Within DFT-r2SCAN, BaMg4Zn4 intermetallic (P4_2/nmc) is found to have a reflectance trough wavelength of 580 nm and a reflectivity at the dip of 65 %.
YFe2Co2 (I4/mmm) was studied in DFT-r2SCAN, where its reflectance trough wavelength equals 440 nm and its reflectivity at the dip equals 51 %.
Within DFT-r2SCAN, Ta2Be17 (R-3m) is found to have a reflectance trough wavelength of 400 nm and a reflectivity at the dip of 44 %.
Within DFT-r2SCAN, SrCaAu4 intermetallic (Immm) is found to have a reflectance trough wavelength of 400 nm and a reflectivity at the dip of 36 %.
RbEuS2 (rubidium europium sulfide) (R-3m) was studied in r2SCAN+rVV10, where its reflectance trough wavelength equals 570 nm and its reflectivity at the dip equals 11 %.
CaPdBi2 (P4/nmm) was studied in r2SCAN+rVV10, where its reflectance trough wavelength equals 430 nm and its reflectivity at the dip equals 32 %.
La6Mg23 intermetallic (Fm-3m) was studied in DFT-r2SCAN, where its reflectance trough wavelength equals 480 nm and its reflectivity at the dip equals 60 %.
Within DFT-r2SCAN, La3Rh3Ga (Cmcm) is found to have a reflectance trough wavelength of 400 nm and a reflectivity at the dip of 49 %.
Within DFT-r2SCAN, Sr3Ag3Au2 intermetallic (Cmcm) is found to have a reflectance trough wavelength of 510 nm and a reflectivity at the dip of 54 %.
Within DFT-r2SCAN, Sc8As3P3S (R-3m) is found to have a reflectance trough wavelength of 420 nm and a reflectivity at the dip of 36 %.
PtSiBi (R-3m) was studied in r2SCAN+rVV10, where its reflectance trough wavelength equals 480 nm and its reflectivity at the dip equals 56 %.
CaLaCu2Si2 (calcium lanthanum copper silicide) (P-3m1) was studied in DFT-r2SCAN, where its reflectance trough wavelength equals 460 nm and its reflectivity at the dip equals 33 %.
Within r2SCAN+rVV10, Ac4B4Br5 (C2/m) is found to have a reflectance trough wavelength of 640 nm and a reflectivity at the dip of 22 %.
Within DFT-r2SCAN, LaZrNi2 (P4/mmm) is found to have a reflectance trough wavelength of 400 nm and a reflectivity at the dip of 45 %.
Within DFT-r2SCAN, La3Ru4Ga4 intermetallic (I-43m) is found to have a reflectance trough wavelength of 560 nm and a reflectivity at the dip of 44 %.
Within DFT-r2SCAN, CaLaPd4Al2 intermetallic (P-6m2) is found to have a reflectance trough wavelength of 480 nm and a reflectivity at the dip of 37 %.
Within r2SCAN+rVV10, La3SbAs2 (Immm) is found to have a reflectance trough wavelength of 530 nm and a reflectivity at the dip of 32 %.
Ba5Zn4Al intermetallic (P4/mmm) was studied in DFT-r2SCAN, where its reflectance trough wavelength equals 670 nm and its reflectivity at the dip equals 54 %.
YAgZn4 intermetallic (P6/mmm) was studied in DFT-r2SCAN, where its reflectance trough wavelength equals 480 nm and its reflectivity at the dip equals 44 %.
Within DFT-r2SCAN, VCu2 intermetallic (P6/mmm) is found to have a reflectance trough wavelength of 520 nm and a reflectivity at the dip of 59 %.
Hf2Ni3PdAl2 intermetallic (P-4m2) was studied in DFT-r2SCAN, where its reflectance trough wavelength equals 630 nm and its reflectivity at the dip equals 36 %.
La2CoIn intermetallic (P4/mmm) was studied in DFT-r2SCAN, where its reflectance trough wavelength equals 700 nm and its reflectivity at the dip equals 55 %.
GdGa2 (P6/mmm) was studied in DFT-r2SCAN, where its reflectance trough wavelength equals 560 nm and its reflectivity at the dip equals 42 %.